According to r²SCAN+rVV10, SnAs₄Se₇ in P-3m1 has a unit cell volume of 282.8 Å³, a number of atoms in the cell of 12 and a volume per atom of 23.57 Å³.

According to PBEsol, SrTaN₂ in R-3m has a cell volume V (hexagonal axes, 12 atoms) of 154.9 Å³.

At the PET-OMat-S (machine-learned potential) level, HfMo₂CN₂ in P3m1 shows a unit cell volume of 65.01 Å³, a number of atoms in the cell of 6 and a volume per atom of 10.83 Å³.

At the HSE06 level, CuAl8 in I4/mmm shows a unit cell volume of 283.4 Å³, a number of formula units Z of 2 and a volume per atom of 15.74 Å³.

According to SevenNet-0 (machine-learned potential), AlFeCo₂ in P4/mmm has a unit cell volume of 47.60 Å³ and a number of atoms in the cell of 4.

At the r²SCAN+rVV10 level, Zr₅Ge₃ in P6₃/mcm shows a unit cell volume (16 atoms) of 315.2 Å³.

At the PBEsol level, TiNb₃C₃ in Pm-3m shows a volume of the conventional unit cell of 83.86 Å³, a number of atoms in the cell of 7 and a volume per atom of 11.98 Å³.

According to PBEsol, HfTi2N3 in C2/c has a unit-cell volume (24 atoms) of 241.6 Å³.

At the PET-OMat-S (machine-learned potential) level, Zn₂VAsO₇ in Cm shows a cell volume of 276.2 Å³, a number of formula units Z of 2 and a volume per atom of 12.56 Å³.

According to r²SCAN+rVV10, LaTiRh₂Zn in I-4m2 has a unit cell volume (Z = 2) of 187.1 Å³ and a volume per atom of 18.71 Å³.

According to PET-OMat-S (machine-learned potential), LaCuZn2Ge in Imm2 has a cell volume V (Z = 2) of 190.9 Å³ and a volume per atom of 19.09 Å³.

According to PET-MAD-S 1.6 (machine-learned potential), CuAu-ordered CuInTe₂ in P-4m2 has a unit-cell volume of 121.3 Å³, a number of atoms in the cell of 4 and a volume per atom of 30.31 Å³.

At the LDA level, Ta2NbN3 in R32 shows a cell volume (hexagonal axes, 18 atoms) of 188.1 Å³.

According to HSE06, Ba₂MgCrO₆ in Fm-3m has a unit cell volume (Z = 4) of 494.4 Å³.

According to HSE06, BaIn₂Te₄ in I422 has a unit-cell volume of 536.8 Å³, a number of formula units Z of 2 and a volume per atom of 38.34 Å³.

At the r2SCAN level, Ag₃AuTeSe in R3 shows a unit cell volume (hexagonal axes, 18 atoms) of 432.7 Å³.

At the r²SCAN+rVV10 level, Ge₂SO₃ in P2₁ shows a volume of the unit cell of 199.8 Å³ and a number of atoms in the cell of 12.

At the PBEsol level, Mn₂MoGa in Fm-3m shows a unit cell volume of 197.6 Å³ and a number of formula units Z of 4.

According to r²SCAN+rVV10, Pb₁₇BiTi₆O₃₆ in Pm has a conventional cell volume (Z = 2) of 1834 Å³ and a volume per atom of 15.28 Å³.

At the PBEsol level, SnGeAs₂ in I-42d shows a volume of the unit cell of 383.1 Å³ and a number of formula units Z of 4.

At the r2SCAN level, NiCo₃Al₄ in P4/mmm shows a unit-cell volume of 90.89 Å³ and a number of atoms in the cell of 8.

At the PBEsol level, Ga3AlP3As in R3m shows a unit cell volume (hexagonal axes) of 499.1 Å³ and a number of formula units Z of 3.

According to r2SCAN, SrHfNiAs₂ in I-4m2 has a volume of the unit cell of 216.7 Å³ and a number of atoms in the cell of 10.

At the PBEsol level, TaNbC₂ in C2/m shows a unit cell volume of 175.5 Å³ and a number of formula units Z of 4.

According to r2SCAN, SnSi₂Ge₃ in Cm has a unit cell volume of 282.9 Å³ and a number of formula units Z of 2.

At the r²SCAN+D3(BJ) level, Sc₂CN in P4/mmm shows a volume of the unit cell of 47.68 Å³ and a number of formula units Z of 1.

At the PBEsol level, Ta₇Rh₂₁Pt₁₂ in P-6m2 shows a volume of the unit cell (40 atoms) of 579.2 Å³.

At the SevenNet-l3i5+D3(BJ) (machine-learned potential) level, CdHgBeTe₃ in P3m1 shows a cell volume V (6 atoms) of 183.0 Å³.

According to r²SCAN+D3(BJ)-ATM, 2H beta-GaSe has a cell volume V (8 atoms) of 197.8 Å³.

At the rVV10 level, CB4Cl6O in R3m shows a cell volume V (hexagonal axes, Z = 3) of 748.7 Å³.

At the r²SCAN+U level, Sr₇V₂O₁₁ in I4/mmm shows a cell volume (40 atoms) of 579.2 Å³ and a volume per atom of 14.48 Å³.

At the r2SCAN level, RaZnAm₂O₅ in I4/mcm shows a cell volume (36 atoms) of 535.0 Å³.